Simulation summary

Calculations on K2NaLiO2 (space group Ibam) with r2SCAN yield a c-axis hole mass m_h,c of 2.6 m_e, a hole eff. mass (a direction) of 3.8 m_e and a hole effective mass along [010] of 11 m_e.
Calculations on VTeI (space group P2_1/m) with r2SCAN+rVV10 yield a hole effective mass m_h* at 15° from [001] of 0.96 m_e, a hole effective mass along [010] of 1.1 m_e and a hole effective mass at 15° from the a* axis of 5.4 m_e.
Calculations on RbTl2IF2 (space group P2_1/m) with r2SCAN+rVV10 yield an out-of-plane hole effective mass (⊥ ab) of 0.54 m_e, a hole eff. mass (a direction) of 1.1 m_e and a hole effective mass along [010] of 2.9 m_e.
With r2SCAN+U, we obtain for Na2MnGeCl6 (space group R3) an effective mass of holes in the a–b plane of 2.9 m_e and a c-axis hole mass m_h,c of 1.9 m_e.
With r2SCAN, we obtain for CaSiN2 (space group Cmce) a hole eff. mass (a direction) of 0.59 m_e, a c-axis hole mass m_h,c of 0.76 m_e and a hole effective mass along [010] of 5.4 m_e.
Calculations on La2CoMnO6 (space group C2/m) with r2SCAN+U yield a hole effective mass m_h* at 4° from [001] of 0.43 m_e, a hole effective mass along [010] of 0.50 m_e and a hole effective mass at 4° from the a* axis of 9.7 m_e.
With r2SCAN+U, we obtain for RaMnO3 (space group P6_3/mmc) an effective mass of holes in the a–b plane of 6.3 m_e and a c-axis hole mass m_h,c of 2.9 m_e.
With r2SCAN+U, we obtain for BaAcCrO4 (space group I4mm) an effective mass of holes in the a–b plane of 3.9 m_e and a c-axis hole mass m_h,c of 23 m_e.